{"formula": "HfS4Ti", "sg": "C2/m, no. 12", "xc": "r2SCAN + SOC", "remark": "The undoped crystal's own electrons and holes change the coefficient by 10 μV/K or more up to 10¹⁸ per cm³ at 600 K and up to 10¹⁹ at 900 K, and the second set's often at heavier doping and lower temperature too. Those values hang on the gap, and on giving electrons and holes the same relaxation time. r2SCAN usually makes a gap too narrow. HSE06 gives these bands a gap of 1.09 eV", "undoped Seebeck coefficient at 300 K [uV/K]": 70, "undoped Seebeck coefficient at 600 K [uV/K]": 75, "undoped Seebeck coefficient at 900 K [uV/K]": 79}
{"formula": "Cu2ZrTeSeS", "sg": "C2/m", "xc": "r2SCAN + SOC", "remark": "The undoped crystal's own electrons and holes change the coefficient by 10 μV/K or more up to 10¹⁹ per cm³ at 600 K and up to 10¹⁹ at 900 K, and the second set's often at heavier doping and lower temperature too. Those values hang on the gap, and on giving electrons and holes the same relaxation time. r2SCAN usually makes a gap too narrow. HSE06 gives these bands a gap of 0.70 eV", "intrinsic thermopower along the third most conductive direction at 300 K [uV/K]": -362, "intrinsic thermopower along the third most conductive direction at 600 K [uV/K]": -281, "intrinsic thermopower along the third most conductive direction at 900 K [uV/K]": -227}
{"formula": "Ca3H2Sn", "sg": "Cmcm, no. 63", "xc": "r2SCAN + SOC", "remark": "The undoped crystal's own electrons and holes change the coefficient by 10 μV/K or more up to 10¹⁹ per cm³ at 600 K and up to 10²⁰ at 900 K, and the second set's often at heavier doping and lower temperature too. Those values, of which some even have their sign reversed, hang on the gap, and on giving electrons and holes the same relaxation time. r2SCAN usually makes a gap too narrow. HSE06 gives these bands a gap of 0.51 eV", "a-axis Seebeck coefficient αa (undoped, T = 300 K) [uV/K]": 465, "a-axis Seebeck coefficient αa (undoped, T = 600 K) [uV/K]": 200, "a-axis Seebeck coefficient αa (undoped, T = 900 K) [uV/K]": 64, "intrinsic b-axis thermopower at 300 K [uV/K]": -339, "intrinsic b-axis thermopower at 600 K [uV/K]": -205, "intrinsic b-axis thermopower at 900 K [uV/K]": -152}
{"formula": "AsAuSn", "sg": "C2, no. 5", "xc": "HSE06 + SOC", "intrinsic thermopower along the third most conductive direction at 300 K [uV/K]": -131, "intrinsic thermopower along the third most conductive direction at 600 K [uV/K]": -166, "intrinsic thermopower along the third most conductive direction at 900 K [uV/K]": -156}